Q: What does r2SCAN with HSE06 band edges give for substitutional Mg on the La site (Mg_{La}) in YLa₃O₆ (Ia3̄)?
A: The unpaired electrons (charge +2) is 1, the unpaired electrons (charge +1) is 0.00, the unpaired electrons (charge 0) is 1 and the unpaired electrons (charge -1) is 0.00.

Task: estimate the DFT (PBEsol) result for NbN (Fm3̄m).
Answer: density of states within about 0.4 eV of the Fermi level 0.444 states/eV per atom and highest zone-centre vibration of the computed cell 468.3 cm⁻¹

Task: estimate the r2SCAN+rVV10 result for ZnCd₂Hg₂Te₅ (I4̄m2) (at 300 K).
Answer: median free path (heat carriers) 7.3 nm, median speed (heat carriers) 1.2 km/s and median lifetime (heat carriers) 6.5 ps

Task: estimate the r2SCAN meta-GGA result for a neutral Pd antisite on the Al site (Pd_{Al}) in AlAgPdPt (P4mm) (32-atom cell).
Answer: largest shift of a host atom 0.129 Å

Task: estimate the r2SCAN meta-GGA result for Ca2SiO4 (P21/c).
Answer: mean on site force constant (Ca) 138 N/m, mean on site force constant (Si) 757 N/m and mean on site force constant (O) 264 N/m

Q: What does r2SCAN meta-GGA give for HfNpPa₂Bi₂O₁₂ (C2/m)?
A: The energy of formation is -3.11 eV per atom.

Q: What does GW (G₀W₀@r2SCAN) give for AlZn₂CuS₄ (I4̄2m)?
A: The quasiparticle weight at valence top is 0.73 and the quasiparticle weight at conduction bottom is 0.81.

Task: estimate the r2SCAN meta-GGA result for Ba₂GeO₂S₂ (P2₁/m).
Answer: energy above hull 16 meV/atom, cohesive energy 5.00 eV/atom and density 4.66 g/cm³

Q: What does r2SCAN meta-GGA give for Ga₄P₃Sb (I4̄2m)?
A: The lattice constant a is 5.620 Å, the lattice constant c is 11.21 Å, the density is 4.630 g/cm³ and the mean distance to the nearest neighbour is 2.398 Å.

Q: What does G₀W₀@r2SCAN give for zircon-type ScVO4 (I41/amd)?
A: The theoretical least direct gap by G0W0 with spin-orbit coupling is 4.68 eV and the theoretical excess of the least direct gap over the band gap by G0W0 with spin-orbit coupling is 0.00 eV.

Task: estimate the HSE06 hybrid DFT result for KLi2AgI4 (I-42m).
Answer: theoretical least direct gap 4.30 eV, theoretical band gap with spin-orbit coupling 3.99 eV and theoretical least direct gap with spin-orbit coupling 3.99 eV

Q: What does HSE06 hybrid DFT give for TaHf₃N₃ (R3m)?
A: The density of states within about 0.2 eV of the Fermi level is 0.257 states/eV per atom.

Task: estimate the r2SCAN+rVV10 result for BN (P6̄m2) (at 300 K).
Answer: lattice thermal conductivity 210 W/(m K), isotopically pure lattice thermal conductivity 270 W/(m K), lattice thermal conductivity in 100 nm grains 110 W/(m K), lattice thermal diffusivity 120 mm²/s, isochoric heat capacity 1.85 MJ/(m³ K) and heat capacity weighted anharmonic linewidth percent of frequency 0.43
In experiments on BN (phase not stated), the thermal conductivity is 60 W/(m K) (ceramic, 298 to 373 K).

Task: estimate the PET-MAD-S 1.6 (machine-learned potential) result for MoCrTa₄Ti₄ (P1̄) (-3.6% biaxial strain in the (001) plane, other dimensions held).
Answer: lowest optical phonon at the zone centre (negative if imaginary) 93.56 cm⁻¹

Task: estimate the r2SCAN+U result for Ga₂CoO₅ (P1̄).
Answer: largest atomic moment 0.58 μB and magnetisation 0.00 T

Q: What does MACE-MPA-0 (machine-learned potential) give for Cu₂La₃Ge₄ (C2/m)?
A: The energy of formation is -0.74 eV per atom.

Task: estimate the PET-MAD-S 1.6 (machine-learned potential) result for Cd7Se3Te4 (R3m) (on the lattice of Hg7Se3Te4) (remark: without LO-TO splitting).
Answer: top optical phonon 183 cm⁻¹

Q: What does MS2 give for orthopyroxene MnGeO₃?
A: The theoretical least direct gap is 0.71 eV.

Q: What does r2SCAN+rVV10 give for P63/mmc NiSb(10-11) on P-4m2 InGaP2(001) [zincblende (100)] (remark: this method failed a lab check: work of separation)?
A: The work of separation is 1.54 J/m².

Q: What does r2SCAN with hybrid band edges give for an a-Al₀.₉La₀.₁O₁.₅ gate dielectric on 4H-SiC (remark: a learned potential made the glass; this method failed a lab check: barrier for electrons)?
A: The electron barrier is 1.269 eV.

Q: What does r2SCAN+rVV10 give for AuSb2Te (R-3m)?
A: The absorption of a small sphere in water (400 to 700 nm) is 6.8 μm²/μm³ and the absorption of a small sphere in water (700 to 1350 nm) is 1.1 μm²/μm³.

Task: estimate the r2SCAN meta-GGA result for Pt₂KS₃ (R3̄m).
Answer: energy above hull 0.0 meV/atom, cohesive energy 4.32 eV/atom, density 6.27 g/cm³ and formation energy with spin-orbit coupling -0.797 eV/atom
Experimentally, Pt2KS3 (phase not stated) has a density of 6.44 g/cm³ (288 K).

Q: What does r2SCAN meta-GGA give for Tl2U3OsO12 (Cm)?
A: The net moment is 0.00 μB per atom.

Task: estimate the r2SCAN meta-GGA result for FrNO₂ (P3₁21).
Answer: electron mass (in the ab plane) 5.6 m_e and electron mass (along c) 9.2 m_e